formula & space group & case & experiment & functional & remark & result \\
\hline
LiTaO3 & R-3c & - & LiTaO3 (R3c): electronic permittivity = 4.75 (single crystal, at 500 nm, along c, square of index near 500 nm, not long-wavelength limit), refractive index = 2.176 (single crystal, n0), size of the birefringence = 0.002 (at 632.8 nm) & DFT-r2SCAN & has imaginary modes & optical dielectric constant 4.90; index of refraction 2.21; birefringence 0.087; sub-bandgap reflectance 0.142; electronic polarisability 7.15 Å³ per formula unit; highest polar LO phonon frequency 840 1/cm \\
Sn2PbTe3 & P6322, no. 182 & - & - & DFT (LDA) & - & electronic density of states near the Fermi level (within about 0.4 eV) 0.182 states/eV per atom; highest phonon frequency at q = 0 for the cell used in the calculation 128.2 1/cm \\
Mo(PO4)F & C2/m & - & - & r2SCAN+U & - & occupation n_4d per Mo atom 3.6; centre of gravity of the occupied Mo 4d states with respect to the top of the valence band -3.93 eV; occupation n_3p per P atom 1.0; centre of gravity of the occupied P 3p states with respect to the top of the valence band -6.39 eV; occupation n_2p per O atom 5.0; centre of gravity of the occupied O 2p states with respect to the top of the valence band -4.12 eV \\
Hf2N2S & Immm, no. 71 & at 300 kelvin & - & DFT-r2SCAN & - & frequency below which phonons contribute 50% of κ_L in 100 nm grains 107 1/cm; frequency below which phonons contribute 90% of κ_L in 100 nm grains 482 1/cm \\
CuCdAlS3 & Cm, no. 8 & - & - & DFT-r2SCAN & - & theoretical minimum direct band gap 1.08 eV \\
film of GaP(100) on AlInAs2(001) [zincblende (100)] & - & - & - & r2SCAN+rVV10 & - & minimum interfacial distance 2.36 Å \\
Ga2AlSbTe6 & P21/c, no. 14 & - & - & r2SCAN+rVV10 & - & magnetic moment 0.0 Bohr magnetons per atom \\
La2Ag4Al3Sn & P-4m2, no. 115 & - & - & DFT-r2SCAN & - & elastic modulus c11 121 GPa; elastic modulus c12 44.5 GPa; elastic modulus c13 70.0 GPa; elastic modulus c33 109 GPa; elastic modulus c44 39.1 GPa; elastic modulus c66 32.1 GPa \\
Co3Rh4ZnAl4 & P4/mmm & double counting: fixed, bands: r2scan, kelvin: 600 & - & r2SCAN+DMFT at 600 K with a fixed double counting & - & magnetic-ion character at the poorer band edge in DMFT, set to 0 if gapless or if a wide band determines the gap 0.00 % \\
Ta2Ru6B & Fm-3m, no. 225 & - & - & DFT-r2SCAN & - & interband part of Im ε(ω) at a photon energy of 0.5 eV 95; interband part of Im ε(ω) at a photon energy of 0.75 eV 41; interband part of Im ε(ω) at a photon energy of 1 eV 25; interband part of Im ε(ω) at a photon energy of 1.25 eV 23; interband part of Im ε(ω) at a photon energy of 1.5 eV 22; interband part of Im ε(ω) at a photon energy of 2 eV 24 \\
Mn2FeB2 & P4/mbm, no. 127 & neutral Mn vacancy defect (v_Mn), cell size N_atoms = 40 & - & DFT-r2SCAN & - & mean outward displacement of first-shell atoms from the defect site 0.005 Å; maximum change in position of a host atom 0.073 Å \\
MgCrN2 & R-3m, no. 166 & - & - & DFT-r2SCAN & - & shear elastic modulus 149 GPa; modulus of elasticity 361 GPa \\